First-principles data

* MgSO$_3$ (P2$_1$/c): r²SCAN E$_{form}$ -1.99 eV atom⁻¹ [expt.: MgSO3 (phase not stated): formation enthalpy -241 kcal/mol (298 K)]
* Cu$_4$YBa$_2$O$_8$ (Y124): r²SCAN ratio of bulk modulus to shear modulus 2.35, longitudinal wave speed c$_L$ 5.49 km s⁻¹, transverse elastic wave velocity v$_t$ 2.86 km s⁻¹, mean acoustic wave velocity 3.20 km s⁻¹, Debye temperature 401 K, theoretical minimum κ$_L$ 1.1 W/mK [expt.: Debye temperature 467 K (Y124, calorimetric, effective value at 100 K, anharmonicity neglected, specific heat)]